DFT results

## Zn4MnTe4Se [I-4]
r2SCAN+rVV10 results
bulk modulus B0: 53 GPa

## HfOsGe [P-62m, hexagonal]
r2SCAN results
bulk modulus B0: 223 GPa